With SevenNet-l3i5 (machine-learned potential), we obtain for Pd4Pt4Ag (I4/mmm) an elastic constant C44 of 82.00 GPa, a highest zone-centre vibration of the computed cell of 173.7 cm⁻¹, an energy of mixing from Pt8Ag and Pd8Ag in the I4/mmm structure of -33.50 meV/atom, a Poisson's ratio (Hill average) of 0.379, a longitudinal speed of sound in a polycrystal of 4.167 km/s and a transverse speed of sound in a polycrystal of 1.839 km/s.